Simulation summary

[r²SCAN+rVV10] Te2O3F2 (P-1): phonon cut-off frequency ν_max = 796 cm^-1, highest LO phonon frequency at Γ = 796 cm^-1, centroid of the phonon DOS = 316 cm^-1, Debye temperature from the mean phonon frequency = 605 K, largest gap in the phonon spectrum = 18 cm^-1, vibrational energy at 0 K = 58.7 meV atom⁻¹
[r²SCAN] Ho2SiO4Se (Pbcm): phonon cut-off frequency ν_max = 1012 cm^-1, highest LO phonon frequency at Γ = 1004 cm^-1, centroid of the phonon DOS = 369 cm^-1, Debye temperature from the mean phonon frequency = 708 K, largest gap in the phonon spectrum = 236 cm^-1, vibrational energy at 0 K = 68.6 meV atom⁻¹
[r²SCAN] Sr3SiO5 (P4/ncc): phonon cut-off frequency ν_max = 994 cm^-1, centroid of the phonon DOS = 340 cm^-1, Debye temperature from the mean phonon frequency = 652 K, largest gap in the phonon spectrum = 304 cm^-1, vibrational energy at 0 K = 63.2 meV atom⁻¹, constant-volume specific heat capacity at 298 K = 0.473 J g⁻¹ K⁻¹
[r²SCAN+U] Bi2MgCrO6 (P-1) (remark: has imaginary modes; may be too low, without LO-TO splitting): phonon cut-off frequency ν_max = 665 cm^-1
[r²SCAN] Pb4ZrTi3O12 (I4mm): phonon cut-off frequency ν_max = 859 cm^-1, highest LO phonon frequency at Γ = 835 cm^-1, centroid of the phonon DOS = 300 cm^-1, Debye temperature from the mean phonon frequency = 576 K, largest gap in the phonon spectrum = 44 cm^-1, vibrational energy at 0 K = 55.8 meV atom⁻¹
[r²SCAN] SrCaCu2F8 (I-4): phonon cut-off frequency ν_max = 544 cm^-1, highest LO phonon frequency at Γ = 544 cm^-1, centroid of the phonon DOS = 246 cm^-1, Debye temperature from the mean phonon frequency = 471 K, largest gap in the phonon spectrum = 24 cm^-1, vibrational energy at 0 K = 45.7 meV atom⁻¹
[r²SCAN] Ti6CN (P-31c): phonon cut-off frequency ν_max = 607 cm^-1, centroid of the phonon DOS = 305 cm^-1, Debye temperature from the mean phonon frequency = 585 K, largest gap in the phonon spectrum = 156 cm^-1, vibrational energy at 0 K = 56.7 meV atom⁻¹, constant-volume specific heat capacity at 298 K = 0.521 J g⁻¹ K⁻¹
[r²SCAN+U] NaTl2MoF6 (Fm-3m): phonon cut-off frequency ν_max = 530 cm^-1, centroid of the phonon DOS = 193 cm^-1, Debye temperature from the mean phonon frequency = 371 K, largest gap in the phonon spectrum = 167 cm^-1, vibrational energy at 0 K = 36.0 meV atom⁻¹, constant-volume specific heat capacity at 298 K = 0.350 J g⁻¹ K⁻¹
[r²SCAN+rVV10] AuSe2O5 (C2/c): phonon cut-off frequency ν_max = 822 cm^-1, highest LO phonon frequency at Γ = 822 cm^-1, centroid of the phonon DOS = 334 cm^-1, Debye temperature from the mean phonon frequency = 642 K, largest gap in the phonon spectrum = 85 cm^-1, vibrational energy at 0 K = 62.2 meV atom⁻¹
[r²SCAN+rVV10] C7H5KOS (C2/c): phonon cut-off frequency ν_max = 3190 cm^-1, centroid of the phonon DOS = 998 cm^-1, Debye temperature from the mean phonon frequency = 1915 K, largest gap in the phonon spectrum = 1514 cm^-1, vibrational energy at 0 K = 185.7 meV atom⁻¹, constant-volume specific heat capacity at 298 K = 0.912 J g⁻¹ K⁻¹
[r²SCAN+rVV10] Rb2S2 (P-62m): phonon cut-off frequency ν_max = 486 cm^-1, centroid of the phonon DOS = 131 cm^-1, Debye temperature from the mean phonon frequency = 252 K, largest gap in the phonon spectrum = 268 cm^-1, vibrational energy at 0 K = 24.4 meV atom⁻¹, constant-volume specific heat capacity at 298 K = 0.404 J g⁻¹ K⁻¹
[r²SCAN] Rb3PdH5 (P4/mbm): phonon cut-off frequency ν_max = 1894 cm^-1, centroid of the phonon DOS = 530 cm^-1, Debye temperature from the mean phonon frequency = 1017 K, largest gap in the phonon spectrum = 739 cm^-1, vibrational energy at 0 K = 98.6 meV atom⁻¹, constant-volume specific heat capacity at 298 K = 0.400 J g⁻¹ K⁻¹